Simulation summary

Compound, Symmetry, Theory, Result
CoMn, "Cm, No. 8", r2SCAN meta-GGA, conventional cell volume 146.6 Å³; number of formula units Z 6
PtNi12Sb3, "P4/mmm, No. 123", r2SCAN meta-GGA, conventional cell volume 198.4 Å³; number of atoms in the cell 16; volume per atom 12.40 Å³
Zr2NH2, "P-3m1, No. 164", r2SCAN meta-GGA, conventional cell volume (5 atoms) 51.20 Å³
Bi2OSe2, "C2/m, No. 12", r2SCAN+rVV10, conventional cell volume (Z = 4) 505.2 Å³
PbZn2O4, "Fd-3m, No. 227", AM05, conventional cell volume 691.3 Å³; number of atoms in the cell 56
Cd3HgSeTe3, "P3m1, No. 156", DFT (PBEsol), conventional cell volume 261.8 Å³; number of formula units Z 1
SnLa3N2, "I4/mmm, No. 139", AM05, conventional cell volume 291.2 Å³; number of formula units Z 2
Bi3SbTe6, "Cm, No. 8", rVV10, conventional cell volume 713.5 Å³; number of atoms in the cell 20; volume per atom 35.67 Å³